DFT results

Compound  Space group  Theory  Result
AlB2-type hafnium diboride  -  rVV10  conventional cell volume (3 atoms) 30.18 Å³; volume per atom 10.06 Å³
rubidium magnesium chloride (RbMgCl3)  P63/mmc  r2SCAN+rVV10  cell volume V (20 atoms) 504.8 Å³
BiSbBr6  R3  PET-OMAD-S+D3(BJ) (machine-learned potential)  cell volume (hexagonal axes) 753.2 Å³; number of formula units Z 3
GaAl2BSb4  P3m1  PBE  unit-cell volume 217.3 Å³; number of atoms in the cell 8
HfMo5Ge2  P-4m2  MS-B86bl  unit cell volume 124.2 Å³; number of atoms in the cell 8
InGeGaTe3  Fmm2  HSE06  unit-cell volume 670.8 Å³; number of atoms in the cell 24
TaWMo4RuIr  Pmm2  PBEsol  unit cell volume (8 atoms) 122.8 Å³
half-Heusler hafnium nickel tin  F-43m  r2SCAN  unit cell volume (Z = 4) 224.4 Å³; volume per atom 18.70 Å³